Simulation summary

DFT-r2SCAN gives CsCl-type MgAg a unit cell volume of 35.90 Å³ and a number of formula units Z of 1.